1. Rh in P63/mmc: TM unit cell volume (4 atoms) 55.03 Å³
2. hexagonal MoP: LDA unit cell volume 27.83 Å³, number of atoms in the cell 2, volume per atom 13.92 Å³
3. InTaO<sub>4</sub> in Cmcm: GGA-PBEsol unit cell volume 354.7 Å³, number of formula units Z 4, volume per atom 14.78 Å³
4. Mg2InH in P4/nmm: r²SCAN unit cell volume (Z = 2) 139.9 Å³
5. vacancy-ordered double perovskite Rb<sub>2</sub>SnBr<sub>6</sub> in Fm-3m: BLYP unit cell volume (36 atoms) 1462 Å³
6. Pd6In2BiSb in P-6m2: MACE-MPA-0 (machine-learned potential) unit cell volume 200.9 Å³, number of formula units Z 1, volume per atom 20.09 Å³
7. delafossite CuAlO2 in R-3m: MACE-MPA-0 (machine-learned potential) unit cell volume (hexagonal axes) 123.8 Å³, number of atoms in the cell 12, volume per atom 10.32 Å³
8. MnVS<sub>3</sub> in P2<sub>1</sub>/m: r²SCAN unit cell volume (10 atoms) 175.7 Å³, volume per atom 17.57 Å³
9. low-cristobalite AlPO<sub>4</sub>: PET-OMAD-S (machine-learned potential) unit cell volume (24 atoms) 369.6 Å³
10. Ag<sub>2</sub>MnPbSe<sub>4</sub> in I-42m: PET-OMat-S (machine-learned potential) unit cell volume 449.8 Å³, number of formula units Z 2
11. PtTe in P63/mmc: mBEEF unit cell volume 83.62 Å³, number of formula units Z 2, volume per atom 20.90 Å³
12. NaLiTaNbO<sub>6</sub> in R3: r²SCAN unit cell volume (hexagonal axes, 30 atoms) 339.3 Å³
13. Rb<sub>2</sub>ZnSnO<sub>4</sub> in Pca2<sub>1</sub>: r²SCAN unit cell volume (Z = 8) 1149 Å³, volume per atom 17.95 Å³
14. FeIr2Co in Pmmn: SevenNet-0 (machine-learned potential) unit cell volume (8 atoms) 102.2 Å³
15. Cr<sub>2</sub>FeCoO<sub>6</sub> in R3: PET-OMat-S (machine-learned potential) unit cell volume (hexagonal axes) 297.9 Å³, number of formula units Z 3
16. TaPt<sub>6</sub>Sn in P4/mmm: GGA-PBEsol unit cell volume (8 atoms) 126.4 Å³
17. Bi<sub>2</sub>Ge<sub>2</sub>O<sub>7</sub> in Fd-3m: GGA-PBEsol unit cell volume (88 atoms) 1054 Å³
18. BaSrCdP<sub>2</sub> in Cmc2<sub>1</sub>: r²SCAN unit cell volume 574.9 Å³, number of atoms in the cell 20
19. Ti<sub>4</sub>AuC<sub>3</sub> in P6<sub>3</sub>/mmc: r²SCAN unit cell volume 192.6 Å³, number of atoms in the cell 16, volume per atom 12.04 Å³
20. Hf<sub>2</sub>NbTiO<sub>8</sub> in Pmm2: LDA unit cell volume 121.7 Å³, number of formula units Z 1
21. AgAl<sub>2</sub>S<sub>3</sub>Br in Cm: GGA-PBEsol unit cell volume (14 atoms) 322.7 Å³, volume per atom 23.05 Å³
22. Cd<sub>4</sub>Te<sub>3</sub>Se in Pmn2<sub>1</sub>: r²SCAN unit cell volume 536.2 Å³, number of formula units Z 2
23. Mg2TaN2 in P63/mmc: r2SCAN+rVV10 unit cell volume 124.3 Å³, number of atoms in the cell 10, volume per atom 12.43 Å³
24. TiBr<sub>3</sub> in P-1: r2SCAN+U+rVV10 unit cell volume 229.2 Å³, number of formula units Z 2
25. Mg2CdZn2S5 in Cmc21: r²SCAN unit cell volume (40 atoms) 875.6 Å³
26. PbO in P213: vdW-DF3-opt2 unit cell volume (Z = 4) 155.9 Å³
27. rock salt NbN: HSE12s unit cell volume (8 atoms) 83.36 Å³
28. Ta<sub>3</sub>Ru<sub>2</sub> in P4/mmm: GGA-PBEsol unit cell volume 159.0 Å³, number of formula units Z 2
29. Sr<sub>2</sub>Ca<sub>2</sub>Mg<sub>2</sub>Sb<sub>2</sub>AsP in Cm: r²SCAN unit cell volume (20 atoms) 574.3 Å³
30. ScS<sub>2</sub> in Immm: r²SCAN unit cell volume 232.9 Å³, number of formula units Z 4
31. Cd<sub>6</sub>ZnS<sub>7</sub> in R3m: GGA-PBEsol unit cell volume (hexagonal axes) 1004 Å³, number of formula units Z 3, volume per atom 23.89 Å³
32. NbCu<sub>3</sub>Al in Cmcm: HSE06 unit cell volume 272.4 Å³, number of atoms in the cell 20, volume per atom 13.62 Å³